DFT results

Calculations on BaHfCCl (R3m) with PET-OMat-S (machine-learned potential) yield a cell volume V (hexagonal axes) of 252.5 Å³ and a number of formula units Z of 3.
Calculations on ReB2-type tungsten diboride (P63/mmc) with r²SCAN yield a cell volume V of 57.12 Å³ and a number of formula units Z of 2.
Calculations on Ru3Ir8 (C2/m) with MACE-MPA-0 (machine-learned potential) yield a cell volume V of 314.3 Å³ and a number of formula units Z of 2.
With r²SCAN+D3(BJ), we obtain for Ag2IrCl6 (R-3) a cell volume V (hexagonal axes) of 602.9 Å³ and a number of atoms in the cell of 27.
With PBEsol, we obtain for LaNiSnGe2 (I4mm) a cell volume V of 200.5 Å³, a number of atoms in the cell of 10 and a volume per atom of 20.05 Å³.
With PBE0, we obtain for Cs2HgCdF6 (Fm-3m) a cell volume V of 756.0 Å³ and a number of atoms in the cell of 40.
Calculations on Ca2CrTaO6 (P21/c) with r²SCAN+U yield a cell volume V of 229.6 Å³ and a number of formula units Z of 2.
With HSE06, we obtain for La3Au2Sn4 (C2/m) a cell volume V (18 atoms) of 501.9 Å³.
Calculations on LiDyS2 (R-3m) with HSE06 yield a cell volume V (hexagonal axes) of 242.9 Å³ and a number of formula units Z of 3.
With PET-OMAD-S (machine-learned potential), we obtain for SrNi2Ge2 (I4/mmm) a cell volume V (Z = 2) of 173.1 Å³ and a volume per atom of 17.31 Å³.
Calculations on Mg3TeS2 (Cmc21) with r²SCAN yield a cell volume V (Z = 4) of 618.2 Å³.
Calculations on Ba2SrZr2O7 (C2/m) with r²SCAN yield a cell volume V (48 atoms) of 752.2 Å³.
With r²SCAN, we obtain for BaY2ZnO5 (Pnma) a cell volume V of 497.9 Å³, a number of atoms in the cell of 36 and a volume per atom of 13.83 Å³.
Calculations on Sc2Hf2Pd9Pt3 (C2/m) with PET-OMat-S (machine-learned potential) yield a cell volume V of 515.7 Å³, a number of formula units Z of 2 and a volume per atom of 16.12 Å³.
Calculations on delafossite copper gallium oxide with r²SCAN yield a cell volume V (hexagonal axes) of 130.7 Å³ and a number of atoms in the cell of 12.
With r²SCAN, we obtain for Mg6PtIn3 (Pnnm) a cell volume V of 440.6 Å³ and a number of atoms in the cell of 20.
With LDA, we obtain for As (R-3m) a cell volume V (hexagonal axes) of 561.2 Å³ and a number of atoms in the cell of 24.
With PBEsol, we obtain for Cd6SeTe5 (Pmm2) a cell volume V (Z = 1) of 397.0 Å³.
With PBEsol, we obtain for FePdAgIn (F-43m) a cell volume V of 254.2 Å³ and a number of atoms in the cell of 16.
Calculations on Ni3Au2In2 (R-3m) with r²SCAN yield a cell volume V (hexagonal axes, Z = 3) of 330.3 Å³ and a volume per atom of 15.73 Å³.
With SevenNet-0 (machine-learned potential), we obtain for AgGaSbCl (R3m) a cell volume V (hexagonal axes) of 348.4 Å³ and a number of formula units Z of 3.
Calculations on MnPt3 (P4/mmm) with PBEsol yield a cell volume V of 57.41 Å³ and a number of formula units Z of 1.
Calculations on Zr3N2 (R-3c) with r²SCAN yield a cell volume V (hexagonal axes, Z = 6) of 433.8 Å³.
Calculations on Zr3CN2 (P-3m1) with r²SCAN+D3(BJ) yield a cell volume V (6 atoms) of 73.71 Å³ and a volume per atom of 12.29 Å³.